Computed values

Mg4Se5Zn in R3m was studied in r2SCAN+rVV10, where its dω_max/dP equals 7.2 cm-1/GPa, its Gruneisen parameter of the highest phonon mode equals 1.13, its minimum mode Grüneisen parameter for frequencies at or above 50 cm-1 equals -2.0 and its bulk modulus B equals 53 GPa.